{"compound": "CsPuP2S7", "space_group": "P21/c", "method": "r2SCAN+rVV10", "modulus of rigidity [GPa]": 12.3, "Young's modulus [GPa]": 31.5, "Poisson's ratio (μ)": 0.28, "mass density [g cm⁻³]": 3.86, "bulk modulus under hydrostatic loading [GPa]": 23.0, "universal anisotropy factor AU": 0.60}
{"compound": "PbGe2Br6", "space_group": "R-3m", "system": "neutral Pb-on-Ge antisite, 36-atom cell", "method": "GW (G₀W₀@PBEsol)", "remark": "doubtful: the cells may differ in a second way, such as a distortion that only some of them made, so their differences needn't come from the stated change", "calculated largest spacing between adjacent energy levels near the Fermi level [eV]": 3.067, "calculated highest occupied to lowest unoccupied eigenvalue gap [eV]": 3.067}
{"compound": "Rh2Sc3Mg3", "space_group": "No. 189", "method": "r2SCAN+rVV10", "ΔHf [eV atom⁻¹]": -0.49}
{"compound": "Ba2FeSbS5", "space_group": "Pnma", "system": "at 600 K", "method": "r2SCAN+rVV10", "cubic anharmonicity of the forces at classical thermal amplitudes as a percentage of the harmonic term": 28, "percent 4-phonon contribution to τ⁻¹ of heat-carrying phonons": 8, "off-diagonal contribution to lattice thermal conductivity in percent": 21}